We ran r2SCAN+rVV10 on orthorhombic CsLuO₂ (No. 33) and found that its volume of the unit cell is 359.0 Å³ and its number of formula units Z is 4.

We ran EAM (force field) on tetragonal Ni₉Pd₂Pt (No. 123) and found that its unit cell volume (Z = 1) is 141.7 Å³.

We ran r²SCAN on trigonal Ga₂Rh₃Zr (No. 164) and found that its unit cell volume is 89.46 Å³ and its number of atoms in the cell is 6.

When tetragonal HfN₃Zr₂ (No. 139) is calculated with SevenNet-0 (machine-learned potential), the conventional cell volume is 145.2 Å³ and the number of atoms in the cell is 12.